{"compound": "tetragonal ZrPd14Au", "space_group": "P4/mmm", "method": "TM", "density of states within about 0.4 eV of the Fermi level [states/eV per atom]": 1.215}
{"compound": "Pd2InF8", "space_group": "C2/m", "system": "-0.5% uniaxial strain along [010]", "method": "HSE", "density of states within about 0.4 eV of the Fermi level [states/eV per atom]": 0.114, "energy relative to the unstrained cell [meV/atom]": 0.141, "uniaxial stress, positive in tension [GPa]": -0.619}
{"compound": "Y2ScAg", "space_group": "P4/mmm", "method": "GGA-PBEsol", "density of states within about 0.4 eV of the Fermi level [states/eV per atom]": 1.405}
{"compound": "YCu3Al2", "space_group": "Cmmm", "system": "Lu substituting for Y, 1 in 6", "method": "r²SCAN", "density of states within about 0.4 eV of the Fermi level [states/eV per atom]": 0.370}
{"compound": "monoclinic In5Ge", "space_group": "P2/m", "method": "r²SCAN+D3(BJ)", "density of states within about 0.4 eV of the Fermi level [states/eV per atom]": 0.424}
{"compound": "trigonal ordered CaAuAs0.5Sb0.5", "space_group": "P3m1", "method": "WC", "density of states within about 0.4 eV of the Fermi level [states/eV per atom]": 0.130}
{"compound": "orthorhombic TaGa2Co", "space_group": "F222", "method": "MGGAC", "density of states within about 0.4 eV of the Fermi level [states/eV per atom]": 0.666}
{"compound": "tetragonal ordered MnAu5Al0.5In0.5", "space_group": "I4/mmm", "system": "ferromagnetic configuration", "method": "GGA-PBEsol", "density of states within about 0.4 eV of the Fermi level [states/eV per atom]": 0.442, "spin polarisation near the Fermi level [%]": -30.81, "largest spin moment on one atom [μB]": 3.965}
{"compound": "Ta6GaSb", "space_group": "Pm-3", "system": "Mo substituting for Ta, 1 in 24", "method": "r²SCAN", "density of states within about 0.4 eV of the Fermi level [states/eV per atom]": 0.891}
{"compound": "tetragonal SrAcFeO4", "space_group": "I4mm", "system": "parallel spins", "method": "GGA-PBEsol", "density of states within about 0.4 eV of the Fermi level [states/eV per atom]": 0.352, "spin polarisation near the Fermi level [%]": -40.41, "largest spin moment on one atom [μB]": 2.962}
{"compound": "HfTiGe", "space_group": "I4/mmm", "system": "neutral B interstitial, 30-atom cell", "method": "HSEsol", "density of states within about 0.4 eV of the Fermi level [states/eV per atom]": 0.524}
{"compound": "rhombohedral Ga5N4As", "space_group": "R3m", "system": "neutral missing Ga atom (v_{Ga}) (site 5 of 5), 30-atom simulation cell", "method": "GGA-PBEsol", "remark": "doubtful: it relaxed to a cell whose proportions differ from the given one's by over 8%", "density of states within about 0.4 eV of the Fermi level [states/eV per atom]": 0.172}
{"compound": "Ca4Rh3H12", "space_group": "Im-3m", "system": "N substituting for H (1-fold site), 1 in 24", "method": "rMS-RPBEl", "remark": "doubtful", "density of states within about 0.4 eV of the Fermi level [states/eV per atom]": 0.091}
{"compound": "trigonal VSiC2", "space_group": "P3m1", "system": "under uniaxial strain of +1% in the [11-20] direction, other dimensions fixed", "method": "DFT-LDA", "density of states within about 0.4 eV of the Fermi level [states/eV per atom]": 0.403}
{"compound": "cubic CrGa", "space_group": "Pm-3m", "system": "ε_[111] = +1.6%, uniaxial", "method": "GGA-PBEsol", "density of states within about 0.4 eV of the Fermi level [states/eV per atom]": 0.895, "largest spin moment on one atom [μB]": 2.619, "energy relative to the unstrained cell [meV/atom]": 1.626, "uniaxial stress, positive in tension [GPa]": 2.574}
{"compound": "trigonal Mg6MnAs2", "space_group": "P3", "method": "HSE", "density of states within about 0.4 eV of the Fermi level [states/eV per atom]": 0.335, "spin polarisation near the Fermi level [%]": -21.10, "largest spin moment on one atom [μB]": 4.426}
{"compound": "Au8InSn2", "space_group": "C2/m", "system": "-1.5% biaxial strain in the (001) plane", "method": "HISS", "density of states within about 0.4 eV of the Fermi level [states/eV per atom]": 0.264}
{"compound": "monoclinic Hf2Ti3Si4", "space_group": "P21/c", "method": "HSE12s", "density of states within about 0.4 eV of the Fermi level [states/eV per atom]": 0.458}
{"compound": "tetragonal WTi5C3N3", "space_group": "P4mm", "system": "constrained to the HfTi5C3N3 lattice", "method": "GGA-PBEsol", "density of states within about 0.4 eV of the Fermi level [states/eV per atom]": 0.336}
{"compound": "θ-MnN", "system": "Cd replacing Mn (Cd_{Mn}), sublattice concentration 1/16", "method": "BEEF-vdW", "density of states within about 0.4 eV of the Fermi level [states/eV per atom]": 0.393, "spin polarisation near the Fermi level [%]": 5.22, "net spin moment of the cell [μB]": 4.31, "largest spin moment on one atom [μB]": 3.381}
{"compound": "rhombohedral ordered Hf0.2Zr0.2Ti0.6N", "space_group": "R3m", "method": "r²SCAN+D3(BJ)-ATM+SOC", "density of states within about 0.4 eV of the Fermi level [states/eV per atom]": 0.380}
{"compound": "AlBiS2", "space_group": "C2/m", "method": "DFT-LDA", "remark": "doubtful", "density of states within about 0.4 eV of the Fermi level [states/eV per atom]": 0.129}
{"compound": "tetragonal Pt9ZnIn2", "space_group": "P4/mmm", "method": "rVV10", "density of states within about 0.4 eV of the Fermi level [states/eV per atom]": 0.723}
{"compound": "HfPd", "space_group": "P4/nmm", "method": "r²SCAN", "remark": "doubtful: the average over energy may be far from the value at the Fermi level itself, and can even change the other way", "density of states within about 0.4 eV of the Fermi level [states/eV per atom]": 0.844}